First-principles data

Q: What does r2SCAN give for VRuPt₂ [Pmmn]?
A: The Curie–Weiss temperature is 252 K.